Fe1 S6 Sc5 (P-31m) by PBEsol (remark: not the ground state) -> bulk modulus 105 GPa
Co2 Ta3 W1 (Fmm2) by MACE-MPA-0 (machine-learned potential) -> bulk modulus 266 GPa
fluorite-type AuIn$_{2}$ by r²SCAN -> bulk modulus 68 GPa
Hf3 Pd2 Zn1 (P4mm) by r²SCAN -> bulk modulus 144 GPa
Co1 La2 Sn1 Y1 (P4/mmm) by r²SCAN -> bulk modulus 58 GPa
Li2RuF6 (P42/mnm) by r²SCAN -> bulk modulus 56 GPa
C$_{6}$H$_{8}$CoO$_{4}$ (C2/c) by r²SCAN+rVV10 -> bulk modulus 36 GPa
Mo2 N3 V1 (Pmn2$_{1}$) by r²SCAN -> bulk modulus 352 GPa
BiSc4Te3 (I4/mmm) by r²SCAN+rVV10 -> bulk modulus 69 GPa
Ca1 La2 Te3 (P-3m1) by PBEsol -> bulk modulus 52 GPa
C1 Co1 Sc2 Zn1 (P4/mmm) by r²SCAN -> bulk modulus 120 GPa
Al2 C1 O1 Sc6 (Fm-3m) by PBEsol -> bulk modulus 108 GPa
Ca1 Ge1 O6 P2 (R-3), lattice fixed to that of CaB$_{2}$GeO$_{6}$ by MACE-MPA-0 (machine-learned potential) -> bulk modulus 188 GPa
zinc(II) selenide (ZnSe) (P6$_{3}$mc) by r²SCAN -> bulk modulus 65 GPa [measured: ZnSe (F-43m): bulk modulus = 64.57 GPa]
Ca2 Cu1 Ni1 Sn4 (Amm2) by r²SCAN -> bulk modulus 63 GPa
Ga2 Rh5 Sb1 Y2 (P4/mbm) by r²SCAN -> bulk modulus 155 GPa
Cu8 Ge1 Zn2 (C2/m) by r²SCAN -> bulk modulus 146 GPa
CdC2O2N2H6I2 (P-1) by r²SCAN+rVV10 -> bulk modulus 16 GPa
Ir6 Y5 Zr1 (Cmmm) by r²SCAN -> bulk modulus 147 GPa
Y-124 (Ba$_{2}$YCu$_{4}$O$_{8}$) (Cmmm) by HSE06, Reuss's bound, as under hydrostatic pressure -> bulk modulus 105 GPa [measured: bulk modulus = 118 GPa (powder, neutron diffraction)]
Ba1 Sc2 Te4 (Pnma) by r²SCAN+rVV10 -> bulk modulus 48 GPa
BaFeCoP2 (I-4m2) by r²SCAN -> bulk modulus 68 GPa
Ge2 Ni1 Pt1 (P2$_{1}$/m) by r²SCAN -> bulk modulus 155 GPa
tin(IV) selenide (SnSe$_{2}$) (C2/m) by r²SCAN+rVV10 -> bulk modulus 37 GPa